First-principles data

Br₈K₃MnRb₃ in R3̄m, no. 166 / r²SCAN+U+rVV10 / hull distance: 34 meV/atom / crystal density: 3.09 g/cm3
Ba₂C₂F₃GdO₆ in Pbcn, no. 60 / DFT (r2SCAN) / hull distance: 0.0 meV/atom / E_coh: 6.10 eV/atom / crystal density: 5.13 g/cm3
Cl₁₁CsPu₂ in Ibam, no. 72 / r²SCAN+U / hull distance: 115 meV/atom / crystal density: 3.12 g/cm3
Cl₄HgPbTl₂ in C2/m, no. 12 / r²SCAN+rVV10 / hull distance: 52 meV/atom / E_coh: 2.84 eV/atom / crystal density: 6.74 g/cm3 / formation energy E_f calculated with spin–orbit coupling (SOC): -1.021 eV/atom
Ca₄O₂₀Si₄Ti₃Zr in P1̄, no. 2 / DFT (r2SCAN) / hull distance: 6 meV/atom / E_coh: 6.59 eV/atom / crystal density: 3.64 g/cm3
AgO₁₁P₃V₂ in C2/c, no. 15 / r²SCAN+U / hull distance: 7 meV/atom / crystal density: 4.01 g/cm3
RbK2AgF4 in Cmcm / DFT (r2SCAN) / hull distance: 58 meV/atom / E_coh: 3.53 eV/atom / crystal density: 3.67 g/cm3
Ba2NbN3 in C2/c / DFT (r2SCAN) / hull distance: 0.0 meV/atom / E_coh: 5.40 eV/atom / crystal density: 5.62 g/cm3
As₄Ba₄Hf in P4₂/nmc, no. 137 / r²SCAN+rVV10 / hull distance: 21 meV/atom / E_coh: 4.44 eV/atom / crystal density: 5.42 g/cm3 / formation energy E_f calculated with spin–orbit coupling (SOC): -1.349 eV/atom
AgCl₆Li₄ in Cc, no. 9 / DFT (r2SCAN) / hull distance: 38 meV/atom / E_coh: 3.16 eV/atom / crystal density: 2.46 g/cm3
CFC-12 in Fdd2, no. 43 / r²SCAN+rVV10 / hull distance: 29 meV/atom / E_coh: 3.57 eV/atom / crystal density: 2.14 g/cm3
Ce₂NpRb₃S₆ in C2/m, no. 12 / r²SCAN+rVV10 / hull distance: 0.0 meV/atom / E_coh: 4.94 eV/atom / crystal density: 4.56 g/cm3 / formation energy E_f calculated with spin–orbit coupling (SOC): -2.043 eV/atom
Ag₃Br₄H in P2₁, no. 4 / r²SCAN+rVV10 / hull distance: 58 meV/atom / E_coh: 2.56 eV/atom / crystal density: 5.52 g/cm3
CoInS₃Ti in P2₁/m, no. 11 / DFT (r2SCAN) / hull distance: 73 meV/atom / E_coh: 4.39 eV/atom / crystal density: 4.29 g/cm3
BLiN₂Na₂ in C2/m, no. 12 / DFT (r2SCAN) / hull distance: 31 meV/atom / E_coh: 3.98 eV/atom / crystal density: 2.15 g/cm3
Tl4VCl6 in P4/mnc / r²SCAN+U+rVV10 / hull distance: 6 meV/atom / crystal density: 5.92 g/cm3 / formation energy E_f calculated with spin–orbit coupling (SOC): -1.226 eV/atom
C4H2N2NiO5S in P21 / r²SCAN+rVV10 / hull distance: 178 meV/atom / E_coh: 5.19 eV/atom / crystal density: 2.58 g/cm3
Ba₃CaCu₆La₂O₁₃ in Cm, no. 8 / DFT (r2SCAN) / hull distance: 22 meV/atom / E_coh: 5.12 eV/atom / crystal density: 6.15 g/cm3
NaPtRhO4 in Imma / DFT (r2SCAN) / hull distance: 2 meV/atom / E_coh: 4.44 eV/atom / crystal density: 7.40 g/cm3 / formation energy E_f calculated with spin–orbit coupling (SOC): -1.090 eV/atom
Ca2MgSe3 in Immm / DFT (r2SCAN) / hull distance: 35 meV/atom / E_coh: 4.25 eV/atom / crystal density: 3.89 g/cm3
C₃₈H₁₈O₁₂S₂ in P1̄, no. 2 / r²SCAN+rVV10 / hull distance: 256 meV/atom / E_coh: 5.61 eV/atom / crystal density: 1.81 g/cm3
Mo₁₃O₃₃ in P1, no. 1 / r²SCAN+U / hull distance: 45 meV/atom / crystal density: 4.77 g/cm3
Bi₂Cs₃Y in Ibam, no. 72 / r²SCAN+rVV10 / hull distance: 10 meV/atom / E_coh: 2.69 eV/atom / crystal density: 4.89 g/cm3 / formation energy E_f calculated with spin–orbit coupling (SOC): -0.716 eV/atom
B₁₂H₁₂Mn in C2/m, no. 12 / r²SCAN+rVV10 / hull distance: 0.0 meV/atom / E_coh: 4.48 eV/atom / crystal density: 1.53 g/cm3